Calculated properties

Calculations on RbZn(HSeO₃)₂Cl (P2/c) (at a temperature of 300 K) with DFT-r2SCAN yield a frequency below which heat is carried in 100 nm grains (50%) of 39 cm-1 and a frequency below which heat is carried in 100 nm grains (90%) of 190 cm-1. Calculations on the scandium titanium selenide Sc₂TiSe₄ (C2/m) with DFT-r2SCAN yield an energy above hull of 20 meV/atom, a cohesive energy of 5.02 eV/atom and a density of 4.75 g/cm³.